Computed values

Fe$_{2}$PtPd (Pmmm) by EAM (force field) => conventional cell volume 52.02 Å³, number of atoms in the cell 4
CaHf$_{3}$N$_{4}$ (R$\bar{3}$m) by r2SCAN => conventional cell volume (hexagonal axes) 293.5 Å³, number of formula units Z 3